We ran r2SCAN+rVV10 on P63/mmc BaAgSb(10-10) on R-3m AgInO2(01-12) and found that its work of separation W_sep is 0.695 J m-2, its shortest interatomic distance across the interface is 2.33 Å and its interface dipole is -0.707 eV.
We ran rSCAN on TiSn2S3Se3 (P3m1) and found that its computed band gap is 0.48 eV.
When rhombohedral InSe(0001) on an orthorhombic AlInN2(110) [wurtzite (10-10)] substrate is calculated with r2SCAN+rVV10, the work of separation W_sep is 0.42 J m-2, the shortest interatomic distance across the interface is 2.89 Å and the interface dipole is -0.31 eV.
We ran rVV10 on Sn2Te3 (P-3m1) and found that its atomic volume is 33.5 Å^3/atom.
When a (001)-cut slab of LaAlGe2 (about 7 Å thick (on the ordered crystal's own axes), with Cu for the outermost Al) is calculated with HSE06 hybrid DFT (remark: doubtful: this k-mesh is coarse for a metal), the vacuum work function is 3.99 eV.
When electron carriers in TaO(AsO4) (P4/n) is calculated with HSE06+SOC, the Seebeck coefficient at 900 K and a carrier concentration of 1e+18 cm⁻³ is -682 uV/K, the Seebeck coefficient at 900 K and a carrier concentration of 1e+19 cm⁻³ is -485 uV/K, the Seebeck coefficient at 900 K and a carrier concentration of 1e+20 cm⁻³ is -295 uV/K and the Seebeck coefficient at 900 K and a carrier concentration of 1e+21 cm⁻³ is -154 uV/K.
We ran DFT-LDA on Sr2TeI2 (R-3m) and found that its atomic volume is 39.1 Å^3/atom.
We ran r2SCAN+rVV10 on CrP2Se6 (R3) (+1.5% biaxial strain in the (0001) plane) and found that its lattice constant a is 6.250 Å, its c lattice constant is 19.82 Å, its mass density is 4.366 g cm⁻³, its ⟨dNN⟩ is 2.238 Å, its shortest P–neighbor distance in the first coordination shell is 2.183 Å and its longest P–neighbour distance in the first coordination sphere is 2.209 Å.